{"compound": "Pd-Al-Sn compound PdAlSn", "space_group": "F-43m, cubic", "method": "GGA-PBEsol", "volume of the conventional unit cell [Å³]": 232.0, "number of formula units Z": 4}